First-principles data

| crystal | symmetry | theory | result |
|---|---|---|---|
| U₂OsIr₅ | P4/mmm | r²SCAN | volume of the unit cell (Z = 1) 129.8 Å³ |
| Pt₂SSe | P4̄m2 | TM | volume of the conventional unit cell 79.21 Å³; number of formula units Z 1; volume per atom 19.80 Å³ |